Formula; Symmetry; Theory; Result
Sm₂CoGe₂; C2/m; r2SCAN meta-GGA; max. spin moment in a sphere (excl. 4f moments) 1.40 μ_B
Ba₉In₄N; I4/m; r2SCAN meta-GGA; "average Bader charge of Ba 1.04 e; average Bader charge of In -1.87 e; average Bader charge of N -1.84 e"